Computed values

When NiAg7 [Fm-3m] is calculated with PET-OMat-S (machine-learned potential), the cell volume V is 540.5 Å³, the number of atoms in the cell is 32 and the volume per atom is 16.89 Å³.

When TaIr2Co [Ama2] is calculated with SevenNet-0 (machine-learned potential), the unit cell volume (16 atoms) is 229.1 Å³.

When ZnPS3 [P-1] is calculated with r2SCAN+D3(BJ), the cell volume V is 208.9 Å³, the number of formula units Z is 2 and the volume per atom is 20.89 Å³.

When YInN2 [P4/mmm] is calculated with GGA-PBE, the unit-cell volume (Z = 1) is 56.32 Å³.

When TiGe [P-6m2] is calculated with DFT-LDA, the cell volume V is 161.0 Å³ and the number of atoms in the cell is 8.

When Ca2ScNbO6 [Pmm2] is calculated with MACE-MPA-0+D3(BJ) (machine-learned potential), the unit-cell volume (Z = 1) is 135.1 Å³.

When Li5CuO4 [C2/m] is calculated with PBEsol+U, the volume of the conventional unit cell (20 atoms) is 192.0 Å³.

When Nb2AlC MAX phase [P63/mmc] is calculated with GGA-PBEsol, the volume of the conventional unit cell is 114.6 Å³ and the number of formula units Z is 2.